rhombohedral K2CdSe2O6 [R-3m], O monovacancy (V_O) by r2SCAN with HSE06 band edges => unpaired electrons (charge +2) 0.00, unpaired electrons (charge +1) 1, unpaired electrons (charge 0) 0.00
tetragonal OsCsF8 [P4/nmm] by HSE06 hybrid DFT => calculated band gap 2.89 eV